DFT results

We ran r2SCAN meta-GGA on monoclinic LiSr<sub>2</sub>TcN<sub>4</sub> (P2<sub>1</sub>/m, monoclinic) and found that its volume of the conventional unit cell (16 atoms) is 235.5 Å³.
When monoclinic Sc<sub>3</sub>ZrP<sub>4</sub> (C2/m, monoclinic) is calculated with r2SCAN meta-GGA, the volume of the conventional unit cell (Z = 2) is 298.4 Å³.
When monoclinic BiRh<sub>3</sub>S<sub>6</sub> (Pc, monoclinic) is calculated with r2SCAN+rVV10, the volume of the conventional unit cell is 1490 Å³, the number of atoms in the cell is 80 and the volume per atom is 18.62 Å³.
We ran PW91 on spinel AgIn<sub>5</sub>S<sub>8</sub> and found that its volume of the conventional unit cell (Z = 4) is 1351 Å³.
When monoclinic Nd<sub>4</sub>Cd<sub>15</sub>S<sub>21</sub> (Cm, monoclinic) is calculated with r2SCAN meta-GGA, the volume of the conventional unit cell is 4213 Å³ and the number of atoms in the cell is 160.
When monoclinic InTeS (P2<sub>1</sub>/c, monoclinic) is calculated with r2SCAN meta-GGA, the volume of the conventional unit cell is 337.3 Å³ and the number of formula units Z is 4.
We ran DFT (PBEsol) on rhombohedral Ga<sub>7</sub>NP<sub>3</sub>As<sub>3</sub> (R3m, rhombohedral) and found that its volume of the conventional unit cell (hexagonal axes) is 835.8 Å³ and its number of formula units Z is 3.
When monoclinic Fe<sub>2</sub>CoNiB<sub>4</sub> (Cm, monoclinic) is calculated with r2SCAN meta-GGA (remark: doubtful), the volume of the conventional unit cell (Z = 2) is 125.4 Å³.
We ran r2SCAN meta-GGA on orthorhombic CaLaY<sub>2</sub>Te<sub>4</sub> (Cmmm, orthorhombic) and found that its volume of the conventional unit cell is 496.9 Å³, its number of atoms in the cell is 16 and its volume per atom is 31.06 Å³.
We ran PET-OMAD-S (machine-learned potential) on δ1-MoN and found that its volume of the conventional unit cell (Z = 1) is 19.79 Å³ and its volume per atom is 9.895 Å³.
We ran DFT (PBEsol) on Sr2ZnO2Cl2 (C2/m) and found that its volume of the conventional unit cell (14 atoms) is 277.1 Å³.
We ran DFT (PBE) on wurtzite GaP and found that its volume of the conventional unit cell is 83.54 Å³, its number of formula units Z is 2 and its volume per atom is 20.89 Å³.
We ran r2SCAN meta-GGA on Ni2O3 (R-3c) and found that its volume of the conventional unit cell (hexagonal axes, Z = 6) is 267.3 Å³.
When monoclinic Sn<sub>2</sub>PbSi<sub>5</sub> (Pm, monoclinic) is calculated with DFT (PBE), the volume of the conventional unit cell is 210.4 Å³, the number of atoms in the cell is 8 and the volume per atom is 26.30 Å³.
We ran MACE-MPA-0 (machine-learned potential) on VSe (Cmcm) (remark: doubtful: it relaxed to a cell whose proportions differ from the given one's by over 8%) and found that its volume of the conventional unit cell is 143.5 Å³, its number of formula units Z is 4 and its volume per atom is 17.93 Å³.
We ran PBE+D3(BJ) on 3R-TaS<sub>2</sub> and found that its volume of the conventional unit cell (hexagonal axes) is 168.5 Å³ and its number of atoms in the cell is 9.